First-principles data

MS0 run on Y4Ag2InGa (space group #166) finished: unit cell volume (hexagonal axes, 24 atoms) = 583.7 Å³, volume per atom = 24.32 Å³
r2SCAN run on Mg3Ni2Ga (space group #227) finished: volume of the conventional unit cell (Z = 16) = 1487 Å³, volume per atom = 15.49 Å³
PET-OMat-S (machine-learned potential) run on Ge4C (space group #12) finished: unit cell volume = 370.6 Å³, number of formula units Z = 4
r2SCAN+D4 run on HgSi2Cl6 (space group #148) finished: volume of the conventional unit cell (hexagonal axes, 27 atoms) = 735.5 Å³
PET-OMat-S (machine-learned potential) run on ScAg2Al (space group Fm-3m) finished: unit cell volume = 287.9 Å³, number of atoms in the cell = 16
r2SCAN+rVV10 run on CdGaAsSe (space group R3m) finished: unit cell volume (hexagonal axes, 12 atoms) = 301.8 Å³
PBEsol run on Al4P3As (space group Cm) finished: cell volume (16 atoms) = 336.4 Å³, volume per atom = 21.02 Å³
PBEsol run on CaMgSb (space group I4/mmm) finished: conventional cell volume = 312.9 Å³, number of atoms in the cell = 12, volume per atom = 26.08 Å³
PBEsol run on KNaWCl6 (space group #216) finished: unit-cell volume (Z = 4) = 880.9 Å³
r2SCAN run on Sn2GeSi (space group #11) finished: cell volume (80 atoms) = 2291 Å³
PBE run on Mn2NiPd7 (space group #65) finished: cell volume V (Z = 2) = 294.0 Å³
r2SCAN run on ScCrMn (space group #38) finished: unit-cell volume = 421.4 Å³, number of formula units Z = 8, volume per atom = 17.56 Å³